Formula	Symmetry	Method	Mean interband ε2 from 800 to 2500 nm
Mg5Al	P-62m	r²SCAN	73